Computed values

Hf3ScP2 (space group P-4m2), on the lattice of Hf3ScAs2 by DFT (r2SCAN) → nearest-neighbor distance averaged over all atoms 2.765 Å, average P-site bond length (9 nearest neighbors) 2.811 Å
monoclinic HgTl$_{2}$PbCl$_{4}$ (space group C2/m), -3% biaxial strain in the (100) plane, other dimensions held by DFT (r2SCAN) → nearest-neighbor distance averaged over all atoms 2.973 Å, minimum first-shell distance around Cl 2.847 Å, longest Cl bond length in the first coordination shell 3.138 Å
monoclinic Ba$_{2}$CaUO$_{6}$ (space group P2$_{1}$/c), (010) face, 9.1 Å film by hybrid DFT (HSE06) → nearest-neighbor distance averaged over all atoms 2.140 Å, distance between the top and bottom atomic planes of the slab 8.109 Å, closest atom–atom distance 1.906 Å
rhombohedral FeCo$_{4}$Ga$_{3}$ (space group R-3m), -3% biaxial strain in the (0001) plane, other dimensions held by DFT-PBEsol → nearest-neighbor distance averaged over all atoms 2.378 Å, minimum first-shell distance around Fe 2.375 Å, longest Fe bond length in the first coordination shell 2.450 Å
stannite Cu2HgGeS4 (space group I-42m), -2.25% uniaxial strain along [110], other dimensions held by DFT (r2SCAN) → nearest-neighbor distance averaged over all atoms 2.289 Å, minimum first-shell distance around Cu 2.279 Å, longest Cu bond length in the first coordination shell 2.280 Å
monoclinic FePTe (space group P2$_{1}$/c), (001) face, 11.0 Å film by DFT (r2SCAN) → nearest-neighbor distance averaged over all atoms 2.285 Å, distance between the top and bottom atomic planes of the slab 9.674 Å, closest atom–atom distance 2.106 Å
rock-salt indium nitride (space group Fm-3m), -2.4% biaxial strain in the (001) plane, other dimensions held by DFT-PBEsol → nearest-neighbor distance averaged over all atoms 2.269 Å, minimum first-shell distance around In 2.269 Å, longest In bond length in the first coordination shell 2.325 Å
tetragonal Cs$_{2}$CrClBr$_{5}$ (space group I4mm), +2.4% biaxial strain in the (001) plane, other dimensions held by DFT (r2SCAN) → nearest-neighbor distance averaged over all atoms 2.736 Å, minimum first-shell distance around Cr 2.330 Å, longest Cr bond length in the first coordination shell 2.536 Å
orthorhombic KBa$_{2}$BiO$_{5}$ (space group Immm), -3% biaxial strain in the (010) plane, other dimensions held by DFT (r2SCAN) → nearest-neighbor distance averaged over all atoms 2.292 Å, minimum first-shell distance around K 3.140 Å, longest K bond length in the first coordination shell 3.240 Å
tetragonal MoNi$_{2}$Cu (space group I4/mmm), on the lattice of MoPd2Cu by DFT (r2SCAN) → nearest-neighbor distance averaged over all atoms 2.684 Å, average Ni-site bond length (12 nearest neighbors) 2.714 Å
tetragonal BaPd$_{2}$Ag$_{4}$ (space group I4/mmm), (100) face, 3.5 Å film by DFT (r2SCAN) → nearest-neighbor distance averaged over all atoms 2.846 Å, distance between the top and bottom atomic planes of the slab 2.738 Å, closest atom–atom distance 2.738 Å
tetragonal Li$_{2}$BrI (space group I-42d), (110) face, 10.7 Å film by hybrid DFT (HSE06) → nearest-neighbor distance averaged over all atoms 2.539 Å, distance between the top and bottom atomic planes of the slab 8.943 Å, closest atom–atom distance 2.415 Å
trigonal GeIn$_{4}$STe$_{6}$ (space group P-3m1), -3% biaxial strain in the (0001) plane, other dimensions held by r2SCAN+rVV10 → nearest-neighbor distance averaged over all atoms 2.847 Å, minimum first-shell distance around Ge 2.901 Å, longest Ge bond length in the first coordination shell 2.901 Å
orthorhombic Cu$_{3}$GeS$_{4}$ (space group Pmn2$_{1}$), on the lattice of Ag3GeS4 by DFT (r2SCAN) → nearest-neighbor distance averaged over all atoms 2.333 Å, average Cu-site bond length (4 nearest neighbors) 2.491 Å
tetragonal BaCrS$_{2}$ (space group P4/nmm), +3% biaxial strain in the (001) plane, other dimensions held by DFT-PBEsol → nearest-neighbor distance averaged over all atoms 2.559 Å, minimum first-shell distance around Cr 2.356 Å, longest Cr bond length in the first coordination shell 2.452 Å
cubic HfPo (space group Fm-3m), (001) face, 5.9 Å film by DFT (r2SCAN) → nearest-neighbor distance averaged over all atoms 2.983 Å, distance between the top and bottom atomic planes of the slab 4.279 Å, closest atom–atom distance 2.983 Å
tetragonal Pd$_{3}$In$_{2}$ (space group I4/mmm), on the lattice of Pd3Al2 by DFT (r2SCAN) → nearest-neighbor distance averaged over all atoms 2.617 Å, average In-site bond length (8 nearest neighbors) 2.642 Å
trigonal CsHgGaF$_{6}$ (space group P312), +3% shear strain between [11-20] and [1-100] by hybrid DFT (HSE06) → nearest-neighbor distance averaged over all atoms 2.076 Å, minimum first-shell distance around Cs 2.996 Å, longest Cs bond length in the first coordination shell 3.049 Å
BiSBr (space group P21/m), sheet, 3 layers by HSE06+D3 → nearest-neighbor distance averaged over all atoms 2.754 Å, distance between the outermost atomic planes 15.99 Å, mean interlayer spacing ⟨d⟩ 6.276 Å
tetragonal Hf$_{2}$TiSi$_{2}$ (space group P4/mbm), (101) face, 11.3 Å film by DFT (r2SCAN) → nearest-neighbor distance averaged over all atoms 2.560 Å, distance between the top and bottom atomic planes of the slab 10.51 Å, closest atom–atom distance 2.382 Å
monoclinic Ag$_{3}$Zn$_{2}$F$_{8}$ (space group C2/m), (110) face, 11.1 Å film by DFT-PBEsol → nearest-neighbor distance averaged over all atoms 2.031 Å, distance between the top and bottom atomic planes of the slab 10.49 Å, closest atom–atom distance 1.892 Å
zinc-blende indium phosphide (space group F-43m), +3.6% shear strain between [110] and [001] by DFT (r2SCAN) → nearest-neighbor distance averaged over all atoms 2.544 Å, minimum first-shell distance around In 2.544 Å, longest In bond length in the first coordination shell 2.573 Å
laitakarite (Bi4Se3) (space group R-3m), +3% biaxial strain in the (0001) plane, other dimensions held by r2SCAN+D3(BJ) → nearest-neighbor distance averaged over all atoms 2.981 Å, minimum first-shell distance around Se 2.919 Å, longest Se bond length in the first coordination shell 3.127 Å
BaGa3In (space group I4mm), on the lattice of BaGa3Al by DFT (r2SCAN) → nearest-neighbor distance averaged over all atoms 2.792 Å, average In-site bond length (5 nearest neighbors) 2.718 Å